DFT results

Au2SbTe (#160) by r2SCAN -> absorption cross section per unit volume of a small sphere in water from 400 to 700 nm 10 μm²/μm³, absorption cross section per unit volume of a small sphere in water from 700 to 1350 nm 2.5 μm²/μm³
Ta6PtIn (#200) by r2SCAN -> absorption cross section per unit volume of a small sphere in water from 400 to 700 nm 12 μm²/μm³, absorption cross section per unit volume of a small sphere in water from 700 to 1350 nm 3.1 μm²/μm³
YRh2Si4 (Pnma) by r2SCAN -> absorption cross section per unit volume of a small sphere in water from 400 to 700 nm 10 μm²/μm³, absorption cross section per unit volume of a small sphere in water from 700 to 1350 nm 6.0 μm²/μm³
ErFe2B2 (I4/mmm) by r2SCAN -> absorption cross section per unit volume of a small sphere in water from 400 to 700 nm 15 μm²/μm³, absorption cross section per unit volume of a small sphere in water from 700 to 1350 nm 5.4 μm²/μm³
WFe4Ir (F-43m) by r2SCAN -> absorption cross section per unit volume of a small sphere in water from 400 to 700 nm 10 μm²/μm³, absorption cross section per unit volume of a small sphere in water from 700 to 1350 nm 3.5 μm²/μm³
CaZnGaAl2 (#107) by r2SCAN -> absorption cross section per unit volume of a small sphere in water from 400 to 700 nm 9.2 μm²/μm³, absorption cross section per unit volume of a small sphere in water from 700 to 1350 nm 5.8 μm²/μm³
La4GaSe2S (#10) by r²SCAN+rVV10 -> absorption cross section per unit volume of a small sphere in water from 400 to 700 nm 25 μm²/μm³, absorption cross section per unit volume of a small sphere in water from 700 to 1350 nm 11 μm²/μm³
MoNi5Cu2 (I4/mmm) by r2SCAN -> absorption cross section per unit volume of a small sphere in water from 400 to 700 nm 9.8 μm²/μm³, absorption cross section per unit volume of a small sphere in water from 700 to 1350 nm 2.5 μm²/μm³
Ca2IrCu3 (#166) by r2SCAN -> absorption cross section per unit volume of a small sphere in water from 400 to 700 nm 18 μm²/μm³, absorption cross section per unit volume of a small sphere in water from 700 to 1350 nm 5.5 μm²/μm³
Ta4Nb3Au2 (C2/m) by r2SCAN -> absorption cross section per unit volume of a small sphere in water from 400 to 700 nm 13 μm²/μm³, absorption cross section per unit volume of a small sphere in water from 700 to 1350 nm 3.9 μm²/μm³
Mg2NiZn (#44) by r2SCAN -> absorption cross section per unit volume of a small sphere in water from 400 to 700 nm 11 μm²/μm³, absorption cross section per unit volume of a small sphere in water from 700 to 1350 nm 6.2 μm²/μm³
YCoSiN (#129) by r2SCAN -> absorption cross section per unit volume of a small sphere in water from 400 to 700 nm 13 μm²/μm³, absorption cross section per unit volume of a small sphere in water from 700 to 1350 nm 9.0 μm²/μm³
Ba2PdPt4Sn3 (#115) by r2SCAN -> absorption cross section per unit volume of a small sphere in water from 400 to 700 nm 26 μm²/μm³, absorption cross section per unit volume of a small sphere in water from 700 to 1350 nm 7.5 μm²/μm³
Sr2Zn3InGe4 (P-4m2) by r2SCAN -> absorption cross section per unit volume of a small sphere in water from 400 to 700 nm 11 μm²/μm³, absorption cross section per unit volume of a small sphere in water from 700 to 1350 nm 5.7 μm²/μm³
Ba3Au2Zn2 (#71) by r2SCAN -> absorption cross section per unit volume of a small sphere in water from 400 to 700 nm 39 μm²/μm³, absorption cross section per unit volume of a small sphere in water from 700 to 1350 nm 6.1 μm²/μm³
Au (I4/mmm) by r2SCAN -> absorption cross section per unit volume of a small sphere in water from 400 to 700 nm 32 μm²/μm³, absorption cross section per unit volume of a small sphere in water from 700 to 1350 nm 0.67 μm²/μm³
Pt6Cu5Au (#71) by r2SCAN -> absorption cross section per unit volume of a small sphere in water from 400 to 700 nm 18 μm²/μm³, absorption cross section per unit volume of a small sphere in water from 700 to 1350 nm 3.6 μm²/μm³
Nb3Mo2Ru (#65) by r2SCAN -> absorption cross section per unit volume of a small sphere in water from 400 to 700 nm 9.7 μm²/μm³, absorption cross section per unit volume of a small sphere in water from 700 to 1350 nm 3.0 μm²/μm³
Pd3PtCu3 (R-3) by r2SCAN -> absorption cross section per unit volume of a small sphere in water from 400 to 700 nm 17 μm²/μm³, absorption cross section per unit volume of a small sphere in water from 700 to 1350 nm 3.6 μm²/μm³
Ag3Ga2Sn2 (P-1) by r2SCAN -> absorption cross section per unit volume of a small sphere in water from 400 to 700 nm 10 μm²/μm³, absorption cross section per unit volume of a small sphere in water from 700 to 1350 nm 2.9 μm²/μm³
Ni4CBi2 (#139) by r2SCAN -> absorption cross section per unit volume of a small sphere in water from 400 to 700 nm 14 μm²/μm³, absorption cross section per unit volume of a small sphere in water from 700 to 1350 nm 4.7 μm²/μm³
RhTi3Te6 (R-3) by r2SCAN -> absorption cross section per unit volume of a small sphere in water from 400 to 700 nm 16 μm²/μm³, absorption cross section per unit volume of a small sphere in water from 700 to 1350 nm 7.1 μm²/μm³
Sr2Au6Ge3 (#189) by r2SCAN -> absorption cross section per unit volume of a small sphere in water from 400 to 700 nm 22 μm²/μm³, absorption cross section per unit volume of a small sphere in water from 700 to 1350 nm 5.1 μm²/μm³
MoPd2Au (R-3m) by r2SCAN -> absorption cross section per unit volume of a small sphere in water from 400 to 700 nm 12 μm²/μm³, absorption cross section per unit volume of a small sphere in water from 700 to 1350 nm 3.4 μm²/μm³